r2SCAN+rVV10 predicts that SrY2PdO5 (P4/mbm) has a unit cell volume (18 atoms) of 239.0 Å³ and a volume per atom of 13.28 Å³.
MACE-MPA-0+D3(BJ) (machine-learned potential) predicts that rock-salt magnesium telluride has a conventional cell volume of 203.1 Å³ and a number of atoms in the cell of 8.
r2SCAN gives Cs3LaF6 (cesium lanthanum fluoride) (R-3, no. 148) a unit-cell volume (hexagonal axes) of 1673 Å³ and a number of atoms in the cell of 60.
vdW-DF-cx predicts that CsGdCdSe3 (cesium gadolinium cadmium selenide) (Cmcm, no. 63) has a unit cell volume of 743.5 Å³, a number of formula units Z of 4 and a volume per atom of 30.98 Å³.
PBEsol predicts that Hf2TaNb2CN4 (Cm) has a volume of the conventional unit cell of 219.8 Å³ and a number of atoms in the cell of 20.
r2SCAN predicts that OsSb2 (osmium diantimonide) (I4/mcm, no. 140) has a cell volume V of 244.9 Å³ and a number of formula units Z of 4.
r2SCAN predicts that La3Bi2Te (lanthanum bismuth telluride) (Immm, no. 71) has a cell volume (12 atoms) of 432.6 Å³ and a volume per atom of 36.05 Å³.
SG4 predicts that the Nb-Mo-W compound Nb6MoW3 (Amm2, no. 38) has a volume of the unit cell of 333.0 Å³, a number of formula units Z of 2 and a volume per atom of 16.65 Å³.
vdW-DF3-opt2 gives FeB-type lanthanum monosilicide (Pnma, no. 62) a volume of the conventional unit cell (8 atoms) of 201.5 Å³.
SevenNet-l3i5 (machine-learned potential) gives LaTiNi2Ge2 (lanthanum titanium nickel germanide) (P-3m1, no. 164) a cell volume (Z = 1) of 104.5 Å³.
r2SCAN predicts that Ti27N28 (P-3m1) has a volume of the conventional unit cell of 521.4 Å³ and a number of atoms in the cell of 55.
PET-MAD-S 1.6+D3(BJ) (machine-learned potential) predicts that BAlN2 (P3m1, no. 156) has a unit-cell volume (4 atoms) of 32.56 Å³.
r2SCAN gives PaZr (Pnma) a unit cell volume (8 atoms) of 191.1 Å³.
PBEsol gives CsAlSiO4 (P1, no. 1) a volume of the unit cell (28 atoms) of 455.2 Å³.
PET-OMat-S (machine-learned potential) gives the Hf-Ti-Ag compound HfTi2Ag3 (P4/mmm, no. 123) a volume of the unit cell of 108.4 Å³ and a number of formula units Z of 1.
HSE06 gives RbIn2 (Imma) a unit cell volume of 413.5 Å³ and a number of atoms in the cell of 12.